| Formula | Symmetry | Theory | W–O nearest-neighbor distance [Å] | Ni–O nearest-neighbor distance [Å] | Ca–O nearest-neighbor distance [Å] | Sr–O nearest-neighbor distance [Å] |
|---|---|---|---|---|---|---|
| monoclinic WNiCaSrO6 | Pc | r2SCAN+U | 1.91 | 2.05 | 2.37 | 2.47 |